DFT results

With r2SCAN shifted to the HSE06 gap, we obtain for AgIrF7 (Pnma) an a-axis refractive index at 589 nm of 6.08, a n (E ∥ b, λ = 589 nm) of 1.70 and a real part of the refractive index for E ∥ c at 589 nm of 1.17.
With r2SCAN+rVV10, we obtain for 1L titanium trisulfide/platinum ditelluride an unrelaxed separation energy per unit area of 0.317 J/m², an out-of-plane spacing between the 2D layer and the electrode of 3.39 Å, a WF of the contact of 4.38 eV and an E_vac(with sheet) − E_vac(without sheet) of 0.634 eV.
Calculations on Ti3ZnN (P63/mmc, no. 194) with r²SCAN yield an EFG tensor eigenvalue V_zz for Ti of -5.10 ×10²¹ V/m², an electric field gradient asymmetry η at the titanium nucleus of 0.69, an abs(C_Q) for Ti of 30.5 MHz, a highest Ti NQR frequency of 6.20 MHz, an EFG tensor eigenvalue V_zz for Zn of 0.00 ×10²¹ V/m² and an EFG tensor eigenvalue V_zz for N of -1.66 ×10²¹ V/m².
With r2SCAN+rVV10, we obtain for YInTe2 (Pmmn, no. 59) an EFG tensor eigenvalue V_zz for Y of 5.73 ×10²¹ V/m², an electric field gradient asymmetry η at the yttrium nucleus of 0.11, an EFG tensor eigenvalue V_zz for In of -7.52 ×10²¹ V/m², an electric field gradient asymmetry η at the indium nucleus of 0.20, an abs(C_Q) for In of 140 MHz and a highest In NQR frequency of 23.3 MHz.
With PBEsol+DMFT, we obtain for Sc2TiGeN (P4/mmm, no. 123) a largest long-lived d-shell local moment in the paramagnetic state of 0.480 μB, a maximum instantaneous local moment of a d shell of 1.628 μB and a quasiparticle mass renormalization of 1.373.
Calculations on RbBa(BF4)F2 (P1, no. 1) with r²SCAN yield an electronic band gap at the r2SCAN level without SOC of 7.23 eV.
With r2SCAN+rVV10 and r2SCAN, we obtain for antifluorite K2Se a main Raman peak position of 124 cm-1, a percentage contribution of the strongest mode to the total integrated Raman intensity of 100, a Raman scattering efficiency of the most intense mode of 2.6 ×10⁻⁹ per cm per sr, a differential Raman cross section per unit volume summed over all lines of 2.6 ×10⁻⁹ per cm per sr and an average electronic contribution to the dielectric constant of 3.08.
With r²SCAN, we obtain for Cu3Au-type VIr3 an unscreened intraband plasma energy of 5.59 eV, a LSPR quality factor −ε′/ε″ (λ = 633 nm) of 0.02, a solar absorptivity of the opaque material of 31 %, a visible light transmission (VLT) through a 10 nm film of 8 % and an average imaginary part of the interband relative permittivity (800–2500 nm) of 63.
With GGA-PBEsol, we obtain for WSe3 (Im-3, no. 204) (biaxially strained by -3% in the (001) plane) an average volume per atom of 20.6 Å³ per atom.
Calculations on Cu3BeS4 (I-42m, no. 121) with r²SCAN yield an average volume per atom of 16.5 Å³ per atom.
With r2SCAN+rVV10, we obtain for Ca5Sn2Te2 (Cmce) an E(VB) − E(VB−1) of 0.17 eV.
Calculations on RbTlNiCl6 (P312, no. 149) with r2SCAN+U+rVV10 yield a depth of the other spin channel's band edge below the valence band maximum of 0.24 eV and an energy of the other spin channel's band edge above the conduction band minimum of 0.04 eV.
With SevenNet-l3i5 (machine-learned potential), we obtain for Co7RuNi2 (P3m1, no. 156) a lowest optical phonon frequency at Γ (imaginary shown as negative) of 42.84 cm-1.
With GGA-PBEsol, we obtain for BiIn3Se6 (P21/m, no. 11) a S-wave velocity of the polycrystalline material of 1.516 km s⁻¹ and a θ_D^el of 168.1 K.
Calculations on Ti2CrCoIr2Ga2 (P-4m2, no. 115) with r²SCAN yield an abs(C_Q) for Cr of 3.79 MHz, a highest Cr NQR frequency of 1.89 MHz, an electric field gradient asymmetry η at the cobalt nucleus of 0.00, an abs(C_Q) for Co of 2.05 MHz and a highest Co NQR frequency of 0.439 MHz.
With r2SCAN with HSE06 band edges, we obtain for Mg on Ga's site in ZnGaAlO4 (Imma) (remark: further charges may be stable) an E_ZPL (electron capture, initial charge 0) of 3.96 eV, a d_FC (electron capture, initial charge state 0) of 1.05 eV, a mean phonon energy ħω for electron capture at q = 0 of 67 meV, a lower bound on the Huang–Rhys factor S for electron capture in charge state 0 of 15.7, a classical NMP barrier (e⁻ capture, initial charge state 0) of 2.03 eV and a luminescence band maximum for radiative capture of an electron by the defect with charge 0 of 2.91 eV.
Calculations on VWBC (Pmn21, no. 31) (SL with (m, n) = (1, 1)) with LDA yield a DOS within ~0.4 eV of E_F of 0.349 states/eV per atom.
With PET-MAD-S 1.6 (machine-learned potential), we obtain for Hf4AlPC2 (P-6m2, no. 187) (cell parameters taken from Hf4InPC2) a lowest optical phonon frequency at Γ (imaginary shown as negative) of 65.86 cm-1.
With r2SCAN with HSE06 band edges, we obtain for Te on F's site in SrCuTeF (P4/nmm) an acceptor ionization energy (-1/0) of 0.20 eV and a (-1/0) charge transition level below the CBM of 2.34 eV.
With r2SCAN+rVV10, we obtain for ordered Ba0.5Sr0.5IrSi (P4mm, no. 99) an unscreened intraband plasma energy of 2.86 eV, a minimum unscreened plasma energy over polarizations of 2.62 eV, a lowest bulk plasmon energy of 8.03 eV, a solar absorptivity of the opaque material of 56 %, a visible light transmission (VLT) through a 10 nm film of 42 % and a hyperbolic spectral bandwidth Δ(ħω) of 0.00 eV.
Calculations on Na3Pu2HfSe6 (C2/m) with r2SCAN+rVV10 yield a magnetic moment of 0.92 Bohr magnetons per atom.
With HSE, we obtain for I-42d ZnGeAs2(100) on P-4m2 AlInAs2(001) [zincblende (100)], fit 3 (remark: not checked against measurements) a band offset VBM(ZnGeAs2) − VBM(AlInAs2) of 0.29 eV and a band offset CBM(ZnGeAs2) − CBM(AlInAs2) of -0.08 eV.
With r²SCAN, we obtain for IrCu2Al4 (Cmmm, no. 65) a ⟨V_Bader⟩(Ir) of 33.2 Å3, a ⟨V_Bader⟩(Cu) of 19.3 Å3 and a ⟨V_Bader⟩(Al) of 7.1 Å3.
With r²SCAN, we obtain for Ni2AuSn (Pmmn, no. 59) a ⟨V_Bader⟩(Ni) of 11.7 Å3, a ⟨V_Bader⟩(Au) of 18.4 Å3 and a ⟨V_Bader⟩(Sn) of 16.0 Å3.